First-principles data

Formula	Symmetry	Theory	Computed change of the functional's gap to the chalcopyrite form [eV]	Change of volume to the chalcopyrite form [%]
MoTiC2	R-3m, #166	the relaxation of a second structure type (r2SCAN)	0.00	26.8